DFT results

We ran r2SCAN+rVV10 shifted to the HSE06 gap on Cl29Cs11Tl6 (C2/m, #12) and found that its calculated energy difference ΔE (absorption onset minus band gap) is 0.40 eV, its direct-transition absorption onset at α = 10 × 10⁴ cm⁻¹ is 3.56 eV, its direct absorption coefficient at 589 nm is 0.00 per μm and its η_max of an ideal 0.5 μm thick solar cell (direct transitions only) is 6.4 %.
When the (100) K2Ni(H2P2O7)2·2H2O surface (P-1, #2) (terminated by H (out of HO) over O (out of HO) and K, from the bulk band edges) is calculated with r2SCAN+U, the E_vac − E_VBM is 6.68 eV.
When BaSr2WN4 (Pmn21) is calculated with DFT-r2SCAN, the E_hull is 82 meV/atom, the crystal binding energy relative to isolated atoms is 5.21 eV per atom, the density is 5.63 g/cc and the DFT+SOC formation energy is -1.109 eV per atom.
When CsHfNaS3 (Cmcm, #63) is calculated with r2SCAN+rVV10, the magnitude of the Na quadrupole coupling constant is 0.521 MHz, the highest Na NQR frequency is 0.297 MHz, the principal component of the electric field gradient at the hafnium site is 10.6 ×10²¹ V/m², the asymmetry parameter of the electric field gradient at Hf is 0.15, the magnitude of the Hf quadrupole coupling constant is 862 MHz and the highest Hf NQR frequency is 184 MHz.
We ran DFT-PBEsol on Ba3SrBi4O10 (Pmc21) and found that its electron band mass is 0.56 m_0.
When cubic NaCl(100) on a double perovskite Ca3WO6(001) substrate is calculated with r2SCAN+rVV10 with HSE06 band edges, the valence band offset of the film with respect to the substrate is -0.90 eV and the conduction band offset of the film with respect to the substrate is 1.17 eV.
When P63/mmc Ru(10-10) on P3121 B2O3(01-11) is calculated with r2SCAN+rVV10 (remark: this method failed a lab check: work of separation), the work of separation is 0.680 J/m².
When the (11-20) facet of AsF5 (arsenic(V) fluoride) (R32, #155) is calculated with r2SCAN+rVV10, the surface energy γ is 0.10 J/m².
We ran r2SCAN+SOC on hole carriers in Mg3BN3 (magnesium boronitride) (P4/mmm, #123) (remark: The undoped crystal's own electrons and holes change the coefficient by 10 μV/K or more up to 10¹⁸ per cm³ at 600 K and up to 10¹⁹ at 900 K, and the second set's often at heavier doping and lower temperature too. Those values, of which some even have their sign reversed, hang on the gap, and on giving electrons and holes the same relaxation time. r2SCAN usually makes a gap too narrow. HSE06 gives these bands a gap of 1.26 eV) and found that its maximum S²σ/τ at 300 K is 46 ×10¹⁰ W/(m K² s), its maximum S²σ/τ at 600 K is 99 ×10¹⁰ W/(m K² s) and its maximum S²σ/τ at 900 K is 130 ×10¹⁰ W/(m K² s).
We ran DFT-r2SCAN on La2PtAu3Zn4 (P-4m2) and found that its La 5d electron count per atom (filled states) is 2.3, its DOS-weighted average of E − EF over occupied La 5d states is -2.57 eV, its La 4f electron count per atom (filled states) is 0.2, its DOS-weighted average of E − EF over occupied La 4f states is -1.96 eV, its Pt 5d electron count per atom (filled states) is 9.2 and its DOS-weighted average of E − EF over occupied Pt 5d states is -3.11 eV.
When UNi2In (Fm-3m) is calculated with DFT-r2SCAN, the unscreened intraband plasma energy is 3.13 eV, the lowest plasmon frequency is 14.33 eV, the Q_LSP (−ε′/ε″) at 633 nm is 0.01, the total solar absorptance of an opaque surface is 41 %, the daylight transmittance of a 10 nm film is 25 % and the average interband ε₂ between 800 and 2500 nm is 45.
We ran DFT-r2SCAN on NaBa4Y3H6O6 (P21/c) and found that its magnetic moment per atom is 0.00 μB/atom.
We ran r2SCAN+rVV10 with HSE06 band edges on interstitial H in SbSiTe3 (R-3) (remark: further charges may be stable) and found that its trap level Et − Ev (+1/-1) is 0.10 eV and its trap depth Ec − Et (+1/-1) is 0.82 eV.
We ran HSEsol on Ti3Sn (Pm-3m) (+1% uniaxial strain along [111]) and found that its lowest q = 0 optical phonon frequency ν_opt (minus sign if imaginary) is 128.4 cm⁻¹.
We ran r2SCAN+rVV10 with HSE06 band edges on thallium on the lead site (Tl_Pb) in rock salt lead monoselenide (Fm-3m, #225) (in the growth that favours it most) and found that its formation energy for EF in the middle of the band gap is -0.16 eV.
When CoRhAsO6 (P-31c) is calculated with r2SCAN+U, the principal component of the electric field gradient at the cobalt site is 7.38 ×10²¹ V/m², the asymmetry parameter of the electric field gradient at Co is 0.00, the magnitude of the Co quadrupole coupling constant is 74.9 MHz, the highest Co NQR frequency is 16.1 MHz, the principal component of the electric field gradient at the rhodium site is 1.38 ×10²¹ V/m² and the asymmetry parameter of the electric field gradient at Rh is 0.00.